DFT results

Co2La3B2N3 in I4/mmm | r2SCAN meta-GGA | hull distance: 23 meV atom⁻¹ | E_coh: 5.88 eV per atom | density of states at the Fermi level: 0.23 per eV per atom | unrenormalised electronic heat capacity coefficient: 5.4 mJ/(mol K²) | crystallographic density Dx: 7.14 g cm⁻³